Simulation summary

compound  space group  functional  result
O8 P2 V3  C2/m  DFT-r2SCAN  net moment per formula unit 0.00 μB
Cl6 Po1 V1  P-31m  r²SCAN+U  total magnetic moment per formula unit 0.00 μ_B